First-principles data

We ran r2SCAN on cubic NbCo4Pt intermetallic [F-43m] (remark: doubtful) and found that its longitudinal speed of sound in a polycrystal is 5.403 km/s, its transverse speed of sound in a polycrystal is 2.702 km/s and its elastic Debye temperature is 388.0 K. We ran SevenNet-l3i5 (machine-learned potential) on cubic cobalt nitride (Co8N) [Fm-3m] and found that its longitudinal speed of sound in a polycrystal is 5.487 km/s, its transverse speed of sound in a polycrystal is 2.709 km/s and its elastic Debye temperature is 414.4 K. We ran rev-vdW-DF2 on cubic LiScAgAl intermetallic [F-43m] and found that its longitudinal speed of sound in a polycrystal is 5.474 km/s, its transverse speed of sound in a polycrystal is 3.180 km/s and its elastic Debye temperature is 409.1 K. When MnAu5Ag2 [I4/mmm] is calculated with PBEsol, the longitudinal speed of sound in a polycrystal is 3.568 km/s, the transverse speed of sound in a polycrystal is 1.526 km/s and the elastic Debye temperature is 201.4 K. When monoclinic Zr6In3C2As [Cm] is calculated with PBEsol, the longitudinal speed of sound in a polycrystal is 5.311 km/s, the transverse speed of sound in a polycrystal is 3.068 km/s and the elastic Debye temperature is 378.2 K. We ran HSE06 on hexagonal Sc3CoAl3SiGe [P-6] and found that its longitudinal speed of sound in a polycrystal is 7.494 km/s, its transverse speed of sound in a polycrystal is 4.677 km/s and its elastic Debye temperature is 602.1 K. When triclinic Cs2Li3AgCl4I2 [P1] is calculated with PBEsol, the longitudinal speed of sound in a polycrystal is 1.939 km/s, the transverse speed of sound in a polycrystal is 1.006 km/s and the elastic Debye temperature is 106.7 K. We ran PET-OMat-S (machine-learned potential) on triclinic InGa3Al2P3Sb2As [P1] and found that its longitudinal speed of sound in a polycrystal is 4.802 km/s, its transverse speed of sound in a polycrystal is 2.732 km/s and its elastic Debye temperature is 309.0 K. When Ru4Ni2Al3Ga3 [I4/mmm] is calculated with PBEsol, the longitudinal speed of sound in a polycrystal is 6.191 km/s, the transverse speed of sound in a polycrystal is 3.365 km/s and the elastic Debye temperature is 477.6 K. We ran PBEsol on orthorhombic MgSbAs [Pna21] and found that its longitudinal speed of sound in a polycrystal is 3.754 km/s, its transverse speed of sound in a polycrystal is 1.841 km/s and its elastic Debye temperature is 196.7 K. When CsCl-type VRu is calculated with PET-OMat-S (machine-learned potential), the longitudinal speed of sound in a polycrystal is 5.850 km/s, the transverse speed of sound in a polycrystal is 2.716 km/s and the elastic Debye temperature is 381.7 K.